Within r2SCAN+U, HfVO₄ (space group I4₁md) is found to have a Pugh ratio (K/G) of 1.74, a longitudinal sound velocity of 6.57 km s⁻¹, a transverse speed of sound of 3.75 km s⁻¹, a Debye-averaged speed of sound of 4.17 km s⁻¹, a Θ_D of 554 K and a κ_min of 1.6 W m⁻¹ K⁻¹.
As₂Sb₂S₃Se₃ (space group R3m) was studied in HSE06+D3(BJ), where its lowest zone-center optical phonon frequency (negative if imaginary) equals -53.63 1/cm.
N-type carriers in In(TeO₃)F (space group P2₁/c) was studied in r2SCAN with spin–orbit coupling, where its Seebeck coefficient at 900 K and a carrier concentration of 1e+18 cm⁻³ equals -726 uV/K, its Seebeck coefficient at 900 K and a carrier concentration of 1e+19 cm⁻³ equals -528 uV/K, its Seebeck coefficient at 900 K and a carrier concentration of 1e+20 cm⁻³ equals -331 uV/K and its Seebeck coefficient at 900 K and a carrier concentration of 1e+21 cm⁻³ equals -141 uV/K.
Within r2SCAN+rVV10 with HSE06 band edges, V_Ca in SrCaSe₂ (space group P4/nmm) is found to have a 300 K emission peak width (FWHM) for capture of a CBM electron by the -1 charge state of 0.43 eV.
Within r2SCAN with HSE06 band edges, V_O in LaYZn₂As₂O₂ (space group P4mm) (remark: further charges may be stable) is found to have a zero-phonon line for electron capture in charge state +2 of 1.11 eV, a lattice relaxation energy for electron capture by the +2 charge state of 0.55 eV, a mean phonon energy of the q → q − 1 electron-capture transition with q = +2 of 31 meV, a lower limit of the Huang-Rhys parameter for electron capture at q = +2 of 18.0, a classical barrier for electron capture by multiphonon emission at a center of charge +2 of 0.14 eV and a PL peak position for radiative electron capture by the +2 charge state of 0.56 eV.
The (021) surface plane of Y₃Os (space group Pnma) was studied in DFT (r2SCAN), where its E_vac − E_F equals 2.96 eV.
Within DFT (r2SCAN), D022 TaNi3 (space group I4/mmm) (remark: metallic, and in good metals electrons carry most of the heat) is found to have an electronic thermal conductivity κ_e at 300 K estimated using the Wiedemann-Franz law of 76 W m⁻¹ K⁻¹, a Pugh ratio (K/G) of 2.33, a longitudinal sound velocity of 5.57 km s⁻¹, a transverse speed of sound of 2.91 km s⁻¹, a Debye-averaged speed of sound of 3.25 km s⁻¹, a Θ_D of 423 K and a κ_min of 1.2 W m⁻¹ K⁻¹.
NaCu₃Ru₄O₁₂ (space group Im-3) was studied in DFT (r2SCAN), where its enthalpy of formation equals -1.13 eV per atom.
I-4 zinc aluminum telluride (100) on P6₃/mmc molybdenum diselenide (0001) was studied in r2SCAN+rVV10, where its work of separation per unit area equals 0.155 J m-2, its shortest distance across the interface equals 3.62 Å and its dipole-induced potential shift at the interface equals -0.0900 eV.
IrCu₂Zn₆ (space group P-3m1) was studied in DFT (r2SCAN), where its Ir 5d orbital occupancy per atom equals 8.6, its iridium 5d band centre (filled states only, Fermi level at zero) equals -2.56 eV, its Cu 3d orbital occupancy per atom equals 9.8, its copper 3d band centre (filled states only, Fermi level at zero) equals -3.25 eV, its Zn 3d orbital occupancy per atom equals 10 and its zinc 3d band centre (filled states only, Fermi level at zero) equals -7.75 eV.
Within r2SCAN with HSE06 band edges, F on S's site in Mg2HgCdS4 (space group I-42m) (in the growth that favours it most) (remark: further charges may be stable) is found to have an E_form (E_F at midgap) of 1.05 eV.
Within r2SCAN+rVV10, glassy 56.1SnO₂-26.6Ga₂O₃-17.3In₂O₃ (mol%) (remark: a learned potential made the glass) is found to have a vibrational specific heat (harmonic, T = 500 K) of 0.473 J g⁻¹ K⁻¹ and a vibrational specific heat (harmonic, T = 600 K) of 0.489 J g⁻¹ K⁻¹.
RbKLi2S2 (space group P4mm) was studied in r2SCAN shifted to the HSE06 gap, where its refractive index for 589 nm light polarised normal to the c axis equals 1.95 and its refractive index n_c at 589 nm equals 1.97.
Sc2Mn3Cu9As7 (space group P-6) was studied in DFT (r2SCAN), where its bulk modulus B_0 equals 108 GPa.
Mg₃Ti₉O₂₀ (space group P1) was studied in r2SCAN+U, where its Pugh ratio (K/G) equals 2.27, its longitudinal sound velocity equals 8.66 km s⁻¹, its transverse speed of sound equals 4.56 km s⁻¹, its Debye-averaged speed of sound equals 5.10 km s⁻¹, its Θ_D equals 672 K and its κ_min equals 1.9 W m⁻¹ K⁻¹.
TbScGe₂O₇ (space group C2) was studied in DFT (r2SCAN), where its cell volume per atom equals 13.1 Å³ per atom.
Zn₆SSe₂Te₃ (space group Pm) (biaxial ε_∥ = -3%, (001) plane) was studied in DFT (PBEsol), where its unit-cell parameter a equals 6.893 Å, its unit-cell edge length b equals 3.992 Å, its cell length c equals 10.24 Å, its volumetric mass density equals 5.687 g/cm3, its ⟨d_NN⟩ equals 2.421 Å and its minimum distance from Te to its nearest neighbors equals 2.550 Å.
GaAl₃N₄ (space group Pm) was studied in the RPA on the bulk modulus (on r2SCAN's orbitals), where its B_0 (RPA) equals 203 GPa.
Cu vacancy in Cu3P4S3Br3 (space group Pnma) (site 8d at 0.18 0.02 0.47) was studied in DD-RSH-CAM, where its charge-state transition level (0/−) referenced to the VBM equals 1.28 eV and its charge-state transition level (0/−) under the CBM equals 2.38 eV.
SiTe₂ (space group C2/c) was studied in HSE06+D3, where its cell volume per atom equals 36.2 Å³ per atom.
TiMo₂TaSi₄ (space group Pmm2) (under uniaxial strain of +3% in the [010] direction, other dimensions fixed) was studied in PET-OMAD-S (machine-learned potential), where its lowest zone-center optical phonon frequency (negative if imaginary) equals 103.8 1/cm.
Zr₂ZnAl (space group Cmmm) was studied in DFT (r2SCAN), where its average Bader volume per Zr atom equals 17.3 Å³, its average Bader volume per Zn atom equals 19.8 Å³ and its average Bader volume per Al atom equals 20.8 Å³.
Within DFT (r2SCAN), Mg2Zr5O12 (space group P-1) is found to have a cell volume per atom of 11.7 Å³ per atom.
Y2Co(SO4)2(TeO3)2 (space group P-1) was studied in r2SCAN+U, where its zz component of the Y electric-field-gradient tensor in its principal axis system equals -5.83 ×10²¹ V/m², its η_Q(Y) equals 0.47, its zz component of the Co electric-field-gradient tensor in its principal axis system equals 10.5 ×10²¹ V/m², its η_Q(Co) equals 0.44, its magnitude of C_Q(Co) equals 107 MHz and its highest nuclear quadrupole resonance frequency of cobalt equals 22.4 MHz.